First-principles data

We ran r²SCAN+U on ScCrV2O6 [#1] and found that its cell volume (10 atoms) is 104.3 Å³ and its volume per atom is 10.43 Å³.
When ordered Sn0.25Ge0.75O2 [#12] is calculated with rigid-ion Morse (force field), the volume of the conventional unit cell (24 atoms) is 240.0 Å³.
When Ag2Sc2SSe3 [#5] is calculated with HISS, the cell volume V is 430.8 Å³ and the number of formula units Z is 2.
When ZrMnZn3Cu [#160] is calculated with r2SCAN, the conventional cell volume (hexagonal axes) is 264.9 Å³, the number of atoms in the cell is 18 and the volume per atom is 14.72 Å³.
We ran PBEsol on LaMnPS [#129] and found that its volume of the conventional unit cell is 143.5 Å³ and its number of atoms in the cell is 8.
We ran r2SCAN on SrPtCu4 [P-6m2] and found that its cell volume V (6 atoms) is 97.78 Å³.
We ran PBEsol on Zr2AuCu [#123] and found that its conventional cell volume is 72.33 Å³ and its number of formula units Z is 1.
We ran LDA on Sc3CoZn2 [#123] and found that its cell volume (6 atoms) is 95.77 Å³ and its volume per atom is 15.96 Å³.